Simulation summary

Formula; Symmetry; Case; Functional; Remark; Result
sinoite (Si2N2O); -; V(N)-F(O) associate; DFT-r2SCAN; "F_O–v_N(+4) may not be converged; F_O–v_N can rearrange into a lower defect; at or just beyond a band edge in HSE06"; transition level above valence band (+4/+2) -0.75 eV
BaSr2F6; I4/mmm; Ba vacancy; r²SCAN with HSE06 band edges; further charges may be stable; "transition level above valence band (-1/-2) 3.19 eV; transition level below conduction band (-1/-2) 5.47 eV"
orthorhombic V2O5; Pmmn; vanadium interstitial; r²SCAN+rVV10 with HSE06 band edges; further charges may be stable; "transition level above valence band (+5/+4) 0.99 eV; transition level below conduction band (+5/+4) 2.27 eV; transition level above valence band (+4/+3) 1.37 eV; transition level below conduction band (+4/+3) 1.89 eV"
C; Fd-3m; I on C's site; r²SCAN with HSE06 band edges; -; "transition level above valence band (+3/+2) 0.80 eV; transition level below conduction band (+3/+2) 4.51 eV; transition level above valence band (+2/+1) 2.01 eV; transition level below conduction band (+2/+1) 3.30 eV; transition level above valence band (+1/0) 3.62 eV; transition level below conduction band (+1/0) 1.68 eV"
KF·2H2O; Pmc21; F(i); DFT-HSE06; -; "transition level above valence band (+1/0) 1.41 eV; transition level below conduction band (+1/0) 5.86 eV; transition level above valence band (0/-1) 2.13 eV; transition level below conduction band (0/-1) 5.15 eV"